DFT results

Formula & Space group & Method & Result \\
\hline
C$_{14}$H$_{8}$Cl$_{2}$O$_{2}$ & P2/c & r2SCAN+rVV10 & unit-cell volume (52 atoms) 560.0 Å³ \\
Ca$_{2}$Bi$_{2}$AlBO$_{8}$ & Cm & PBEsol+D3 & unit-cell volume (Z = 2) 357.7 Å³ \\
K$_{6}$OTe$_{2}$ & Fm-3m & N12 & cell volume 1229 Å³; number of atoms in the cell 36 \\
TiNbCo$_{3}$Al$_{3}$ & R-3m & DFT-r2SCAN & unit cell volume (hexagonal axes) 319.4 Å³; number of atoms in the cell 24 \\